At the DFT (r2SCAN) level, N6 Nb1 Si2 Ta1 (Cm, No. 8) shows a cell volume V of 216.2 Å³ and a number of formula units Z of 2.